DFT results

PBEsol+DMFT run on AuTi₂Zn [I4/mmm, tetragonal] finished: electronic heat capacity coefficient γ = 14.136 mJ/(mol K²)
DFT (r2SCAN) run on CuLa₃Zn₂ [Cmmm, orthorhombic] finished: energy above hull = 19 meV/atom, cohesive energy = 3.36 eV/atom, states at Fermi level = 0.89 per eV per atom, unenhanced Sommerfeld coefficient = 12.54 mJ/(mol K²), density = 6.60 g/cm³